1. Ba3CrZr2O9 in C2/m: r2SCAN+U and HSE06 total (electronic + ionic) dielectric constant 60
2. magnesium selenate in Pnma: DFT-r2SCAN (remark: without LO-TO splitting) highest Γ-point phonon frequency 963 1/cm
3. Pn-3m Ag2O(100) grown on P-3m1 Sm2O2S(0001): r2SCAN+rVV10 work of separation W_sep 1.02 J m-2, shortest nearest-neighbor distance across the interface 2.19 Å, potential step due to the interface dipole 0.09 eV
4. arsenic triselenide in P-1, hole-type charge carriers: r2SCAN + spin-orbit coupling Seebeck coefficient at 300 K and a carrier concentration of 1e+18 cm⁻³ 516 μV K⁻¹, Seebeck coefficient at 300 K and a carrier concentration of 1e+19 cm⁻³ 320 μV K⁻¹, Seebeck coefficient at 300 K and a carrier concentration of 1e+20 cm⁻³ 136 μV K⁻¹, Seebeck coefficient at 300 K and a carrier concentration of 1e+21 cm⁻³ 27 μV K⁻¹
5. V4Pt in R-3m: DFT (LDA) average volume per atom 13 Å³ per atom
6. SrRhO3 in I4/mcm: DFT-r2SCAN 400–700 nm absorption cross section per volume of a sphere in water in the small-particle limit 28 μm²/μm³, 700–1350 nm absorption cross section per volume of a sphere in water in the small-particle limit 7.9 μm²/μm³
7. Ge2SnSSe2 in C2, C2 order with 56% unlike pairs: HSEsol calculated bandgap energy 0.3 eV
8. As1 Na1 Se3 Zn1 in P2_1/m: DFT-HSE06 calculated bandgap energy 1.7 eV
9. Hf5 Y1 in P-62m: DFT-r2SCAN DOS(EF) (with SOC) 0.69 per eV per atom, cohesive energy per atom with spin-orbit coupling (SOC) 5.63 eV atom⁻¹
10. Al1 Sb2 Ti6 in P-62m: DFT-r2SCAN imaginary part of the interband dielectric function at 3 eV 13, imaginary part of the interband dielectric function at 5 eV 8.7
11. Ru6 Ti1 W1 in P-6m2: DFT-PBEsol c33 532.1 GPa, c44 130.3 GPa, isotropic Poisson ratio (VRH) 0.319, aggregate compressional wave velocity VP 6.144 km s⁻¹, polycrystalline transverse sound velocity 3.168 km s⁻¹, θD from elastic constants 439.9 K
12. Ba1 P2 Rh2 in C2/c: DFT-r2SCAN optical dielectric constant (real part, 633 nm) 0.39, optical dielectric constant (imaginary part, 633 nm) 14
13. Mg2 S2 Se1 Zn1 in Cmc2_1, hole-type charge carriers: r2SCAN + spin-orbit coupling Seebeck coefficient at 900 K and a carrier concentration of 1e+18 cm⁻³ 768 μV K⁻¹, Seebeck coefficient at 900 K and a carrier concentration of 1e+19 cm⁻³ 569 μV K⁻¹, Seebeck coefficient at 900 K and a carrier concentration of 1e+20 cm⁻³ 373 μV K⁻¹, Seebeck coefficient at 900 K and a carrier concentration of 1e+21 cm⁻³ 190 μV K⁻¹
14. B2 Na2 S5 in Pnma: r2SCAN shifted to the HSE06 gap photon energy at which the direct absorption coefficient reaches 1 μm⁻¹ 3.93 eV, calculated E_onset − Eg 0.22 eV, photon energy at which the direct absorption coefficient reaches 10 μm⁻¹ 4.15 eV, absorption coefficient at 589 nm from direct transitions 0.00 per μm, ideal solar cell efficiency for a 0.5 μm thick absorber with direct absorption only 0.1 %
15. strontium digallide in Imma: DFT-r2SCAN density of electronic states at εF 0.16 per eV per atom
16. Be1 Cd1 S4 Zn2 in R3m, +3% biaxial strain in the (0001) plane: TPSS calculated Eg (direct) 1.998 eV
17. Ag16 Al1 B7 Ga8 O32 in I-4, (100) surface plane: DFT-r2SCAN (remark: perhaps lowered by a distortion) surface energy γ 1.2 J m-2
18. Al2 As1 Bi2 Ga1 in P3m1, on the lattice of GaAl2AsSb2: DFT-r2SCAN calculated bandgap energy 0.0 eV
19. S3 Se1 W2 in Pm, Eu_W, site 1a at 0 0 0, in the growth that favours it most: r2SCAN+rVV10 with HSE06 band edges ΔHf (EF = E_VBM + Eg/2) 4.30 eV
20. Cs1 Gd1 O12 P4 in P2_1/c: DFT-r2SCAN occupation n_5p per Cs atom 6.0, VBM-referenced center of mass of the occupied Cs 5p partial DOS -5.41 eV, occupation n_5d per Gd atom 1.1, VBM-referenced center of mass of the occupied Gd 5d partial DOS -3.44 eV, occupation n_4f per Gd atom 7.0, VBM-referenced center of mass of the occupied Gd 4f partial DOS -1.83 eV
21. Ca1 Pt2 Sn4 Sr1 in Amm2: DFT-r2SCAN magnitude of the Ca quadrupole coupling constant 1.98 MHz, Ca NQR frequency ν_NQR (highest line) 0.397 MHz
22. B1 Ba1 F6 In1 in P1: DFT-r2SCAN dNN(B–F) 1.38 Å, dNN(In–F) 2.28 Å, dNN(Ba–F) 2.59 Å
23. Au1 Co1 Fe2 N1 in P4/mmm: DFT-r2SCAN imaginary part of the interband dielectric function at 3 eV 14, imaginary part of the interband dielectric function at 5 eV 12
24. Cu3 Sn1 in P6_3/mmc, yttrium dissolved at low concentration: DFT-r2SCAN (remark: it replaces Sn) ΔH_soln (at solute saturation) 1.56 eV, volume change of the host lattice 9.3 Å³ per solute atom